Computed values

compound & space group & method & remark & total magnetic moment per formula unit [μB] \\
\hline
Ca$_4$O$_3$ & P$\bar{3}$ & r2SCAN meta-GGA & the magnetic order is undecided & 0.17 \\
LiRuGa2 & P4/mmm & DFT (PBEsol) & - & 0.00 \\
BaMgPd & Pnma & DFT (PBE) & - & 0.00 \\
Ge$_2$Pt$_3$Sc$_2$ & Pbam & r2SCAN meta-GGA & - & 0.00 \\
cubic perovskite F$_3$KMn & - & r2SCAN+U & - & 0.00 \\
Fe$_2$Mo$_3$O$_{12}$ & Pbcn & r2SCANh & - & 0.00 \\
Ba$_3$Cr$_2$O$_6$ & I4/mmm & r2SCAN meta-GGA & another spin order may be lower & 6.00 \\
Bi$_3$Ni$_4$S$_3$ & P2$_1$/m & r2SCAN+rVV10 & - & 0.00 \\
LiMn$_2$O$_4$Sc & Cmmm & r2SCAN+U & - & 0.00 \\
CaO$_2$RuS & P4/mmm & DFT (PBEsol) & doubtful; another spin order may be lower & 0.57 \\
Co$_2$FeGa$_2$Ir$_2$Zn & P$\bar{4}$m2 & HSE06 hybrid DFT & another spin order may be lower & 6.42 \\
Ni$_4$W & R$\bar{3}$m & r2SCAN+SOC & another spin order may be lower & 2.36 \\
Al$_5$O$_{12}$Yb$_3$ & Ia$\bar{3}$d & r2SCAN meta-GGA & - & 0.00 \\
Co$_2$GeLa$_2$Si & P4mm & r2SCAN meta-GGA & other calculations of this phase find no net moment & 1.00 \\
YBi3O4S2 & Cm & rev-vdW-DF2 & - & 0.00 \\
Dy2MgSi2 & P4/mbm & r2SCAN meta-GGA & 4f moments left out & 0.00 \\